Simulation summary

TaMnCoAl (F-43m, cubic) / PBEsol / unit-cell volume (Z = 4) 203.0 Å³ / volume per atom 12.68 Å³
PbTe2 (Pa-3, cubic) / r²SCAN / volume of the conventional unit cell (12 atoms) 464.5 Å³ / volume per atom 38.71 Å³
Rb2ReCl6 (Fm-3m, cubic) / HSE06 (remark: not the ground state) / unit cell volume (36 atoms) 1064 Å³
YNi4Sn (Cmmm, orthorhombic) / MS1 / unit-cell volume 178.4 Å³ / number of atoms in the cell 12 / volume per atom 14.87 Å³
CsHBrI (Pm, monoclinic) / LDA / unit cell volume 148.7 Å³ / number of formula units Z 1
MgPt5Sn (P4/mmm) / r²SCAN / cell volume (7 atoms) 119.2 Å³ / volume per atom 17.02 Å³
La4PtCu2Pd (Pmm2, orthorhombic) / r2SCAN+rVV10 / cell volume V (8 atoms) 199.6 Å³ / volume per atom 24.95 Å³
ZnSe (zinc selenide) (Pmmn, orthorhombic) / Stillinger-Weber (force field) / unit cell volume (Z = 6) 322.4 Å³
K4Cd2CS2 (P4/mmm, tetragonal) / PBE / cell volume 252.7 Å³ / number of atoms in the cell 9
KLiS (P4/nmm, tetragonal) / PET-OMAD-S (machine-learned potential) / unit cell volume 125.9 Å³ / number of formula units Z 2
LaAlO3 (Imma) / SevenNet-0 (machine-learned potential) / volume of the conventional unit cell 222.9 Å³ / number of atoms in the cell 20
K2CuBiCl6 (Fm-3m, cubic) / PBE / cell volume (40 atoms) 1145 Å³